crystal, space group, method, result
strontianite (SrCO3), Pnma, revPBE, volume of the unit cell (Z = 4) 280.4 Å³; volume per atom 14.02 Å³
tetragonal Na2MgSnS4, No. 82, r2SCAN+rVV10, volume of the unit cell 397.0 Å³; number of formula units Z 2; volume per atom 24.81 Å³
cubic Li2PdGa, No. 216, r2SCAN+rVV10, volume of the unit cell (Z = 4) 218.4 Å³
Ti4V4Fe15Si9, F-43m, r2SCAN meta-GGA, volume of the unit cell (128 atoms) 1463 Å³